DFT results

wurtzite ZnTe, -2.4% (0001) biaxial strain by DFT-PBEsol (remark: doubtful) → lattice thermal conductivity along the c axis at 300 K 17.15 W/(m K) [expt.: unstrained ZnTe (cubic, F-43m): thermal conductivity 0.18 W/(cm K), or 18 W/(m K) (300 K)]
TlInS2-III (space group P63/mmc) by DFT-PBEsol (remark: doubtful) → lattice thermal conductivity along the c axis at 300 K 1.142 W/(m K)
cristobalite-like BPO4, at p = 1.5 GPa by DFT-PBEsol (remark: doubtful) → lattice thermal conductivity along the c axis at 300 K 47.54 W/(m K)